Simulation summary

| formula | space group | method | remark | result |
|---|---|---|---|---|
| Ca2PN3 | Cmce | DFT-r2SCAN | - | gap slope with pressure 24.1 meV/GPa; computed gap slope with log volume -3.12 eV; computed least direct gap slope with log volume -2.73 eV; hydrostatic bulk modulus 129 GPa |
| Hf2RuAl3 | R-3m | DFT-r2SCAN | - | interband ε2 (0.5 eV) 66; interband ε2 (0.75 eV) 54; interband ε2 (1 eV) 44; interband ε2 (1.25 eV) 30; interband ε2 (1.5 eV) 27; interband ε2 (2 eV) 18 |
| Tl$_{3}$MoCl$_{7}$ | No. 8 | r²SCAN+U+rVV10 | - | energy above hull 81 meV/atom; density 4.79 g/cm³; formation energy with spin-orbit coupling -1.061 eV/atom |
| Ti$_{6}$Nb$_{3}$Mn$_{12}$AlSn$_{2}$ | No. 164 | DFT-r2SCAN | the magnetic order is undecided | largest atomic moment 3.13 μB; magnetisation 0.40 T; size of the spin polarisation at Fermi level 22 % |